First-principles data

Li2Ag3PuO6 (space group C2/m) by r2SCAN+U → net magnetization 0.076 T
tau-Al$_3$Co$_{20}$B$_6$ by r2SCAN → net magnetization 0.96 T, DOS spin polarization at E$_F$ -41 %; vs expt.: saturation moment per atom 0.462 μB (tau (Cr23C6 type), per Co atom, extrapolated to 0 K and infinite field)
rhombohedral Mn$_2$K$_3$O$_8$ (space group No. 166) by r2SCAN → net magnetization 0.058 T, DOS spin polarization at E$_F$ 100 %
monoclinic Re$_2$Eu$_5$O$_{12}$ (space group No. 12) by r2SCAN → net magnetization 1.42 T, DOS spin polarization at E$_F$ 100 %
orthorhombic In$_6$Co$_4$Sr (space group No. 42) by r2SCAN → net magnetization 0.31 T, DOS spin polarization at E$_F$ 85 %
NiRh4Zn2Sn (space group P4/mmm) by r2SCAN → net magnetization 0.25 T, DOS spin polarization at E$_F$ -28 %
Cu2CrF6 (space group Pnnm) by r2SCAN+U → net magnetization 0.20 T, DOS spin polarization at E$_F$ 100 %
Co3Al (space group Pmmn) by r2SCAN → net magnetization 1.21 T, DOS spin polarization at E$_F$ -50 %
triclinic V$_5$Ti$_3$MgO$_{16}$ (space group No. 1) by r2SCAN+U → net magnetization 0.30 T
tetragonal AgRh$_2$Gd$_3$ (space group No. 123) by r2SCAN → net magnetization 1.92 T, DOS spin polarization at E$_F$ 12 %
orthorhombic CoCrB (space group No. 69) by r2SCAN → net magnetization 0.43 T, DOS spin polarization at E$_F$ 29 %
Ni2MnPtO8 (space group P2/m) by r2SCAN+U → net magnetization 0.30 T, DOS spin polarization at E$_F$ 100 %